Simulation summary

With PBEsol+DMFT, we obtain for the (100) surface of ZrCo2As2 in P4/nmm (5.9 Å film) a Sommerfeld constant of 20.650 mJ/(mol K²).
Calculations on BaSrAlTaO6 in F-43m with DFT-PBEsol yield a mean high-frequency relative permittivity of 4.562, an average linear thermal expansion coefficient at 300 K of 7.963 ×10⁻⁶ K⁻¹, a Grüneisen γ(300 K) of 1.606, a C_p at 300 K of 198.2 J/(mol K), an entropy at 298.15 K of 206.6 J/(mol K) and a directionally averaged long-wavelength refractive index of 2.136.